Simulation summary

Formula; Space group; Case; Functional; Remark; Result; expt.
C₁₈H₂₂CuN₄O₈S₂; P1̄, No. 2; -; r2SCAN+rVV10; -; "elastic constant (C24) 3.6 GPa; elastic constant (C25) -1.8 GPa; elastic constant (C26) 4.3 GPa; elastic constant (C34) -0.1 GPa; elastic constant (C35) -6.8 GPa; elastic constant (C36) 5.1 GPa"; -
Bi2Ti2O7; C2/m; V on Ti's site; r2SCAN with HSE06 band edges; -; "unpaired electrons (charge +1) 0.00; unpaired electrons (charge 0) 1; unpaired electrons (charge -1) 2"; -
Fe₂ScF₉; P3̄m1, No. 164; -; r2SCAN+U; -; "mean Bader basin volume (Fe) 7.2 Å³; mean Bader basin volume (Sc) 8.1 Å³; mean Bader basin volume (F) 15.7 Å³"; -
TmZn₃P₃; P6₃/mmc, No. 194; -; r2SCAN meta-GGA; -; energy of formation -0.74 eV/atom; -
ZrNbMoN₅; Pnma, No. 62; -; r2SCAN meta-GGA; -; energy of formation -0.99 eV/atom; -
Ba3Ge2Se7; P21/c; (100) surface; r2SCAN+rVV10; -; surface ionization energy 5.16 eV; -
chromium(II) fluoride; P2₁/c, No. 14; -; DFT (PBEsol); -; spin moment of Cr 3.00 μB; ordered moment 3.96 μB (distorted rutile, for Cr)
HoCrO₄Br; P1̄, No. 2; -; r2SCAN+U; 4f moments left out; net moment 0.00 μB/atom; -
full-Heusler Ru₂HfSn; -; -; revPBE+D3; -; energy of formation -0.67 eV/atom; -
CsCl-type lanthanum arsenide; -; -; r2SCAN+rVV10; -; "unscreened plasma energy of free electrons 2.35 eV; lowest plasmon 8.05 eV; sunlight absorbed by an opaque piece 61 %; daylight through a 10 nm film 39 %; mean interband ε2 from 800 to 2500 nm 12"; -
NH₄Eu(SO₄)₂; P2₁/c, No. 14; -; r2SCAN+rVV10; -; "electrons per atom (filled shells, N 2p) 4.2; band centre from the valence band top (filled shells, N 2p) -6.51 eV; electrons per atom (filled shells, H 1s) 0.4; band centre from the valence band top (filled shells, H 1s) -6.72 eV; electrons per atom (filled shells, Eu 5d) 1.1; band centre from the valence band top (filled shells, Eu 5d) -4.13 eV"; -
Zr₄S₃SeTe₄; P3m1, No. 156; on the lattice of Sn4S3SeTe4; HSE06 hybrid DFT; -; calculated band gap 0.29 eV; -
akimotoite (MgSiO3); R-3; Mg on Si's site; r2SCAN with HSE06 band edges; further charges may be stable; emission width at 300 K (electron capture at charge -1) 0.90 eV; -
amorphous Al₀.₆₁Mg₀.₂₃Sr₀.₁₆O₀.₅₆N₀.₅; -; -; r2SCAN+rVV10; "a learned potential made the glass; this method failed its lab check; its conductivities tend to be low"; "Allen-Feldman thermal conductivity at 300 K 1.08 W/(m K); thermal diffusivity at 300 K 0.479 mm²/s"; -
ZrCu₉In₂; R3̄m, No. 166; -; r2SCAN meta-GGA; -; energy of formation -0.08 eV/atom; -
Tl₂CuNbS₄; Fddd, No. 70; -; r2SCAN+rVV10; -; "hole mass (along a) 0.66 m_e; hole mass (along b) 0.94 m_e; hole mass (along c) 4.2 m_e"; -
Rb₂MgCrH₆; P3̄m1, No. 164; -; HSE06 hybrid DFT; -; bulk modulus 20 GPa; -
Pu(TeO₃)₂; P2₁/c, No. 14; -; r2SCAN meta-GGA; -; bulk modulus 48 GPa; -
K₂ZrWO₆; Fm3̄m, No. 225; -; r2SCAN meta-GGA; doubtful; hole mass (harmonic mean over directions) 1.565 m_e; -
CsRbPdSe₂; Imm2, No. 44; (100) face, 15.3 Å film; r2SCAN meta-GGA; -; surface energy 0.65 J/m2; -
Mn₂WSe₄; P1, No. 1; at 300 K; r2SCAN meta-GGA; -; "median free path (heat carriers) 57 nm; median speed (heat carriers) 1.8 km/s; median lifetime (heat carriers) 27 ps"; -
HfZrO4; Cmmm; at 300 K; r2SCAN meta-GGA; -; "lattice thermal conductivity 20 W/(m K); isotopically pure lattice thermal conductivity 20 W/(m K); lattice thermal conductivity in 100 nm grains 12 W/(m K); lattice thermal diffusivity 7.9 mm²/s; isochoric heat capacity 2.52 MJ/(m³ K); heat capacity weighted anharmonic linewidth percent of frequency 1.7"; -
CsGdSe₂; R3̄m, No. 166; -; r2SCAN+rVV10; -; band centre from the valence band top (filled shells, Se 4p) -1.39 eV; -
ScRu₃Al₂; Cmmm, No. 65; -; r2SCAN meta-GGA; -; net moment 0.08 μB/atom; -